{"formula": "rock-salt BaO", "case": "(1 0 0) facet", "xc": "r2SCAN", "remark": "on (100), N next to Ba, H to O", "DFT-r2SCAN energy of side-by-side NH3 dissociation products [eV]": -0.48}